Simulation summary

compound & symmetry & system & method & remark & result \\
\hline
yttrium scandium oxide YScO$_{3}$ & P6$_{3}$/mmc, No. 194 & holes in the valence band & HSE06+SOC & - & thermopower at 300 K for a doping level of 1e+18 cm⁻³ 616 μV K⁻¹; thermopower at 300 K for a doping level of 1e+19 cm⁻³ 418 μV K⁻¹; thermopower at 300 K for a doping level of 1e+20 cm⁻³ 231 μV K⁻¹; thermopower at 300 K for a doping level of 1e+21 cm⁻³ 109 μV K⁻¹ \\
intermetallic HoPdBi & F$\bar{4}$3m, No. 216 & holes in the valence band & r2SCAN+SOC & The undoped crystal's own electrons and holes change the coefficient by 10 μV/K or more up to 10¹⁹ per cm³ at 300 K, up to 10²⁰ at 600 K and up to 10²⁰ at 900 K, and the second set's often at heavier doping and lower temperature too. Those values, of which some even have their sign reversed, hang on the gap, and on giving electrons and holes the same relaxation time. In the DFT code and without spin-orbit coupling, HSE06 gives these bands a gap of 0.15 eV & thermopower at 300 K for a doping level of 1e+18 cm⁻³ -18 μV K⁻¹; thermopower at 300 K for a doping level of 1e+19 cm⁻³ 103 μV K⁻¹; thermopower at 300 K for a doping level of 1e+20 cm⁻³ 64 μV K⁻¹ \\
scandium osmium chloride Sc$_{4}$OsCl$_{4}$ & C2/c, No. 15 & mobile electrons & HSE06+SOC & - & thermopower at 300 K for a doping level of 1e+18 cm⁻³ -739 μV K⁻¹; thermopower at 300 K for a doping level of 1e+19 cm⁻³ -540 μV K⁻¹; thermopower at 300 K for a doping level of 1e+20 cm⁻³ -344 μV K⁻¹; thermopower at 300 K for a doping level of 1e+21 cm⁻³ -155 μV K⁻¹ \\
CaNb2O6 & C2/m & electrons & HSE06+SOC & - & thermopower at 300 K for a doping level of 1e+18 cm⁻³ -565 μV K⁻¹; thermopower at 300 K for a doping level of 1e+19 cm⁻³ -368 μV K⁻¹; thermopower at 300 K for a doping level of 1e+20 cm⁻³ -182 μV K⁻¹; thermopower at 300 K for a doping level of 1e+21 cm⁻³ -61 μV K⁻¹ \\
gallium telluride Ga$_{2}$Te$_{5}$ & Cmc2$_{1}$, No. 36 & mobile electrons & r2SCAN+SOC & The undoped crystal's own electrons and holes change the coefficient by 10 μV/K or more up to 10¹⁹ per cm³ at 900 K, and the second set's often at heavier doping and lower temperature too. Those values hang on the gap, and on giving electrons and holes the same relaxation time. r2SCAN usually makes a gap too narrow & thermopower at 300 K for a doping level of 1e+18 cm⁻³ -544 μV K⁻¹; thermopower at 300 K for a doping level of 1e+19 cm⁻³ -348 μV K⁻¹; thermopower at 300 K for a doping level of 1e+20 cm⁻³ -163 μV K⁻¹; thermopower at 300 K for a doping level of 1e+21 cm⁻³ -17 μV K⁻¹ \\
Ge$_{3}$Te$_{2}$Se & C2/m, No. 12 & holes in the valence band & HSE06+SOC & - & thermopower at 300 K for a doping level of 1e+18 cm⁻³ 234 μV K⁻¹; thermopower at 300 K for a doping level of 1e+19 cm⁻³ 105 μV K⁻¹; thermopower at 300 K for a doping level of 1e+20 cm⁻³ 85 μV K⁻¹; thermopower at 300 K for a doping level of 1e+21 cm⁻³ 33 μV K⁻¹ \\
intermetallic HfRuIrAl & F$\bar{4}$3m, No. 216 & mobile electrons & r2SCAN+SOC & The undoped crystal's own electrons and holes change the coefficient by 10 μV/K or more up to 10¹⁹ per cm³ at 300 K, up to 10²⁰ at 600 K and up to 10²⁰ at 900 K, and the second set's often at heavier doping and lower temperature too. Those values hang on the gap, and on giving electrons and holes the same relaxation time. HSE06 gives these bands a gap of 0.49 eV & thermopower at 300 K for a doping level of 1e+18 cm⁻³ -33 μV K⁻¹; thermopower at 300 K for a doping level of 1e+19 cm⁻³ -221 μV K⁻¹; thermopower at 300 K for a doping level of 1e+20 cm⁻³ -204 μV K⁻¹; thermopower at 300 K for a doping level of 1e+21 cm⁻³ -53 μV K⁻¹ \\
gold aluminum telluride AuAlTe$_{2}$ & Ibam, No. 72 & mobile electrons & r2SCAN+SOC & - & thermopower at 300 K for a doping level of 1e+18 cm⁻³ -313 μV K⁻¹; thermopower at 300 K for a doping level of 1e+19 cm⁻³ -136 μV K⁻¹; thermopower at 300 K for a doping level of 1e+20 cm⁻³ -37 μV K⁻¹ \\
Li2Sn(OH)6 & P21/c & electrons & r2SCAN+SOC & - & thermopower at 300 K for a doping level of 1e+18 cm⁻³ -404 μV K⁻¹; thermopower at 300 K for a doping level of 1e+19 cm⁻³ -212 μV K⁻¹; thermopower at 300 K for a doping level of 1e+20 cm⁻³ -67 μV K⁻¹ \\
sodium neptunium oxide Na$_{5}$NpO$_{6}$ & C2/m, No. 12 & mobile electrons & HSE06+SOC & The electrons are so heavy that they may hop rather than move in bands, which the calculation assumes & thermopower at 300 K for a doping level of 1e+18 cm⁻³ -815 μV K⁻¹; thermopower at 300 K for a doping level of 1e+19 cm⁻³ -617 μV K⁻¹ \\
stannite CdCu$_{2}$GeTe$_{4}$ & - & mobile electrons & r2SCAN+SOC & The undoped crystal's own electrons and holes change the coefficient by 10 μV/K or more up to 10¹⁹ per cm³ at 300 K, up to 10¹⁹ at 600 K and up to 10²⁰ at 900 K, and the second set's often at heavier doping and lower temperature too. Those values hang on the gap, and on giving electrons and holes the same relaxation time. r2SCAN usually makes a gap too narrow. HSE06 gives these bands a gap of 0.48 eV & thermopower at 300 K for a doping level of 1e+18 cm⁻³ -64 μV K⁻¹; thermopower at 300 K for a doping level of 1e+19 cm⁻³ -128 μV K⁻¹; thermopower at 300 K for a doping level of 1e+20 cm⁻³ -57 μV K⁻¹; thermopower at 300 K for a doping level of 1e+21 cm⁻³ -16 μV K⁻¹ \\
Ca$_{2}$P$_{2}$O$_{7}$ & P2$_{1}$/c, No. 14 & holes in the valence band & r2SCAN+SOC & The holes are so heavy that they may hop rather than move in bands, which the calculation assumes & thermopower at 300 K for a doping level of 1e+18 cm⁻³ 766 μV K⁻¹; thermopower at 300 K for a doping level of 1e+19 cm⁻³ 567 μV K⁻¹; thermopower at 300 K for a doping level of 1e+20 cm⁻³ 368 μV K⁻¹; thermopower at 300 K for a doping level of 1e+21 cm⁻³ 166 μV K⁻¹ \\
silver zinc aluminum sulfide AgZn$_{2}$AlS$_{4}$ & I$\bar{4}$2m, No. 121 & mobile electrons & HSE06+SOC & - & thermopower at 300 K for a doping level of 1e+18 cm⁻³ -300 μV K⁻¹; thermopower at 300 K for a doping level of 1e+19 cm⁻³ -126 μV K⁻¹; thermopower at 300 K for a doping level of 1e+20 cm⁻³ -33 μV K⁻¹ \\
bazirite (ZrBaSi$_{3}$O$_{9}$) & - & holes in the valence band & HSE06+SOC & - & thermopower at 300 K for a doping level of 1e+18 cm⁻³ 699 μV K⁻¹; thermopower at 300 K for a doping level of 1e+19 cm⁻³ 501 μV K⁻¹; thermopower at 300 K for a doping level of 1e+20 cm⁻³ 302 μV K⁻¹; thermopower at 300 K for a doping level of 1e+21 cm⁻³ 110 μV K⁻¹ \\
AuLa$_{2}$P$_{2}$O & C2/m, No. 12 & mobile electrons & HSE06+SOC & - & thermopower at 300 K for a doping level of 1e+18 cm⁻³ -340 μV K⁻¹; thermopower at 300 K for a doping level of 1e+19 cm⁻³ -268 μV K⁻¹; thermopower at 300 K for a doping level of 1e+20 cm⁻³ -119 μV K⁻¹; thermopower at 300 K for a doping level of 1e+21 cm⁻³ -30 μV K⁻¹ \\
strontium zinc bismuth phosphide Sr$_{2}$ZnBiP & P2$_{1}$/m, No. 11 & mobile electrons & r2SCAN+SOC & The undoped crystal's own electrons and holes change the coefficient by 10 μV/K or more up to 10¹⁹ per cm³ at 600 K and up to 10¹⁹ at 900 K, and the second set's often at heavier doping and lower temperature too. Those values, of which some even have their sign reversed, hang on the gap, and on giving electrons and holes the same relaxation time. r2SCAN usually makes a gap too narrow & thermopower at 300 K for a doping level of 1e+18 cm⁻³ -567 μV K⁻¹; thermopower at 300 K for a doping level of 1e+19 cm⁻³ -370 μV K⁻¹; thermopower at 300 K for a doping level of 1e+20 cm⁻³ -182 μV K⁻¹; thermopower at 300 K for a doping level of 1e+21 cm⁻³ -52 μV K⁻¹ \\
bismuth tin selenide Bi$_{2}$Sn$_{3}$Se$_{6}$ & R$\bar{3}$m, No. 166 & holes in the valence band & HSE06+SOC & - & thermopower at 300 K for a doping level of 1e+18 cm⁻³ 160 μV K⁻¹; thermopower at 300 K for a doping level of 1e+19 cm⁻³ 269 μV K⁻¹; thermopower at 300 K for a doping level of 1e+20 cm⁻³ 150 μV K⁻¹; thermopower at 300 K for a doping level of 1e+21 cm⁻³ 28 μV K⁻¹ \\
lutetium gold silicide LuAuSi & P$\bar{6}$m2, No. 187 & holes in the valence band & r2SCAN+SOC & The undoped crystal's own electrons and holes change the coefficient by 10 μV/K or more up to 10²⁰ per cm³ at 300 K, up to 10²⁰ at 600 K and up to 10²¹ at 900 K, and the second set's often at heavier doping and lower temperature too. Those values, of which some even have their sign reversed, hang on the overlap, and on giving electrons and holes the same relaxation time. r2SCAN can close a real gap. HSE06 gives these bands no gap & thermopower at 300 K for a doping level of 1e+18 cm⁻³ -11 μV K⁻¹; thermopower at 300 K for a doping level of 1e+19 cm⁻³ -11 μV K⁻¹; thermopower at 300 K for a doping level of 1e+20 cm⁻³ -9 μV K⁻¹; thermopower at 300 K for a doping level of 1e+21 cm⁻³ 0 μV K⁻¹ \\
titanium gallium carbide Ti$_{3}$GaC$_{2}$ & P6$_{3}$/mmc, No. 194 & mobile electrons & HSE06+SOC & - & thermopower at 300 K for a doping level of 1e+18 cm⁻³ 8 μV K⁻¹; thermopower at 300 K for a doping level of 1e+19 cm⁻³ 8 μV K⁻¹; thermopower at 300 K for a doping level of 1e+20 cm⁻³ 8 μV K⁻¹; thermopower at 300 K for a doping level of 1e+21 cm⁻³ 8 μV K⁻¹ \\
Te$_{2}$SeO$_{7}$ & Pmn2$_{1}$, No. 31 & mobile electrons & r2SCAN+SOC & - & thermopower at 300 K for a doping level of 1e+18 cm⁻³ -654 μV K⁻¹; thermopower at 300 K for a doping level of 1e+19 cm⁻³ -457 μV K⁻¹; thermopower at 300 K for a doping level of 1e+20 cm⁻³ -265 μV K⁻¹; thermopower at 300 K for a doping level of 1e+21 cm⁻³ -102 μV K⁻¹ \\
strontium tantalum oxide Sr$_{3}$Ta$_{2}$O$_{8}$ & R$\bar{3}$m, No. 166 & mobile electrons & HSE06+SOC & - & thermopower at 300 K for a doping level of 1e+18 cm⁻³ -385 μV K⁻¹; thermopower at 300 K for a doping level of 1e+19 cm⁻³ -196 μV K⁻¹; thermopower at 300 K for a doping level of 1e+20 cm⁻³ -60 μV K⁻¹ \\
NaLi$_{3}$N$_{4}$H$_{8}$ & I$\bar{4}$, No. 82 & mobile electrons & r2SCAN+SOC & - & thermopower at 300 K for a doping level of 1e+18 cm⁻³ -417 μV K⁻¹; thermopower at 300 K for a doping level of 1e+19 cm⁻³ -225 μV K⁻¹; thermopower at 300 K for a doping level of 1e+20 cm⁻³ -76 μV K⁻¹ \\
strontium tin telluride Sr$_{4}$SnTe$_{5}$ & I4/mmm, No. 139 & holes in the valence band & r2SCAN+SOC & The undoped crystal's own electrons and holes change the coefficient by 10 μV/K or more up to 10¹⁸ per cm³ at 900 K, and the second set's often at heavier doping and lower temperature too. Those values hang on the gap, and on giving electrons and holes the same relaxation time. r2SCAN usually makes a gap too narrow. HSE06 gives these bands a gap of 1.07 eV & thermopower at 300 K for a doping level of 1e+18 cm⁻³ 393 μV K⁻¹; thermopower at 300 K for a doping level of 1e+19 cm⁻³ 196 μV K⁻¹; thermopower at 300 K for a doping level of 1e+20 cm⁻³ 41 μV K⁻¹; thermopower at 300 K for a doping level of 1e+21 cm⁻³ 36 μV K⁻¹ \\
Ni3InN & Pm-3m & electrons & HSE06+SOC & - & thermopower at 300 K for a doping level of 1e+18 cm⁻³ 8 μV K⁻¹; thermopower at 300 K for a doping level of 1e+19 cm⁻³ 8 μV K⁻¹; thermopower at 300 K for a doping level of 1e+20 cm⁻³ 8 μV K⁻¹; thermopower at 300 K for a doping level of 1e+21 cm⁻³ 7 μV K⁻¹ \\